Ta4AlC3 in P63/mmc, interstitial S; r2SCAN; Eb of one added S atom -0.71 eV; volume change on inserting one S atom 14.1 Å³; change in total magnetic moment of the cell on adding one S atom 0.00 μB
Ti8Co2Bi in C2/m; r2SCAN; magnetic moment 0.00 Bohr magnetons per atom
LaY4P5 in Immm; r2SCAN; solar absorptivity of the opaque material 64 %; T_vis of a 10 nm film 43 %; spectral extent of optical hyperbolicity 0.00 eV; ⟨ε2^inter⟩ (800–2500 nm) 7.4
monoclinic TaIrCuO₆ in Pc, monoclinic; r²SCAN+U; ΘCW -55 K
triclinic Mo₅VCu₆AgO₂₄ in P1, triclinic; r2SCAN; magnetic moment 0.00 Bohr magnetons per atom
Sr2CmO4 in Pbam; r2SCAN; zz component of the Sr electric-field-gradient tensor in its principal axis system -5.04 ×10²¹ V/m²; (Vxx − Vyy)/Vzz at the Sr site 0.43; abs(CQ) for Sr 37.2 MHz; frequency of the uppermost Sr NQR line 6.10 MHz
tetragonal HgLiPO₄ in I4̄, tetragonal; r²SCAN shifted to the HSE06 gap; RI at 589 nm (polarization ⊥ c) 1.77; refractive index along the c axis at 589 nm 1.74
rock salt-structured BaO (110)–CoAl (110) interface; r²SCAN+rVV10 (remark: this method failed a lab check: a work of adhesion's change between two substrates); ideal work of separation 1.21 J/m²; interfacial work of adhesion (bounded above by 2γ of the metal) 1.21 J/m²; Young–Dupré contact angle 123 degrees
stannite-type SnFeCu₂Se₄, (110) surface plane, outermost layer Se, subsurface 2 Cu; r2SCAN; electron work function 5.37 eV
orthorhombic MgCu₂SiSe₂S₂ in Fmm2, orthorhombic, Hᵢ; HSE06; (+1/-1) defect level above the top of the valence band 1.02 eV; (+1/-1) defect level below the bottom of the conduction band 1.39 eV
tetragonal TiMnSr₂O₆ in P4/mmm, tetragonal, 300 K; r²SCAN+U; force from third-order IFCs as % of that from second-order IFCs at classical thermal displacements 13; four-phonon scattering as a percentage of all scattering of heat-carrying phonons 13; percentage contribution of tunneling to thermal conductivity 10
BaCaZr2O6 in Imm2; r2SCAN; E_above_hull 44 meV/atom; cohesive energy per atom 6.81 eV per atom; volumetric mass density 5.42 g cm⁻³